Computed values

r2SCAN predicts that FeAcPH in P4/nmm, No. 129 has an average QTAIM atomic volume of Ac of 23.9 Å^3, an average QTAIM atomic volume of Fe of 12.6 Å^3, an average QTAIM atomic volume of P of 23.3 Å^3 and an average QTAIM atomic volume of H of 10.0 Å^3.

r2SCAN with HSE06 band edges gives Sc on the Mg site in magnesium cyanamide (MgCN2) in P63/mmc, No. 194 (optimal growth conditions for forming the defect) (remark: further charges may be stable) a defect formation energy E^f for a mid-gap Fermi level of 1.46 eV.

r2SCAN gives the (0001) surface of YPt2In in P63/mmc a surface energy per unit area of 1.3 J m⁻².

r2SCAN gives the (10-10) surface of Ti4GeN3 in P63/mmc a work function Φ of 3.1 eV.

rSCAN predicts that Pb2LaCsO6 in P4/mmm, No. 123 has a N(E) within ~0.2 eV of EF of 0.214 states/eV per atom.

r2SCAN gives Sc4PSeS2 in Cmmm a volume of 19 Å³/atom.

r2SCAN predicts that Ta3Ti2B6 in Cmmm, No. 65 has an average QTAIM atomic volume of Ti of 9.0 Å^3, an average QTAIM atomic volume of Ta of 13.0 Å^3 and an average QTAIM atomic volume of B of 9.5 Å^3.

r2SCAN+U and HSE06 predicts that Mo2CaBa3O9 in C2, No. 5 (remark: signs depend on the cell's orientation) has a piezoelectric polarisation per unit strain, e14 of -0.18 C m⁻², a piezoelectric polarisation per unit strain, e16 of -0.45 C m⁻², a piezoelectric polarisation per unit strain, e21 of -0.96 C m⁻², a piezoelectric polarisation per unit strain, e22 of -0.57 C m⁻², a piezoelectric polarisation per unit strain, e23 of -1.18 C m⁻² and a piezoelectric polarisation per unit strain, e25 of -0.02 C m⁻².